Calculated properties

rock salt CaTe in Fm-3m, No. 225, at 1.5 GPa
functional: DFT (PBE)
electron band mass: 0.33 m_0

ferroelectric orthorhombic HfO2, +2% uniaxial strain along [100]
functional: AM05
remark: doubtful
electron band mass: 1.52 m_0

magnesium tin oxide MgSnO2 in P4mm, No. 99, at 2 GPa
functional: PBEsol+D3
electron band mass: 0.44 m_0

yttrium scandium gallium nitride YScGaN3 in P3m1, No. 156, -2.25% biaxial strain in the (0001) plane
functional: rVV10
electron band mass: 0.36 m_0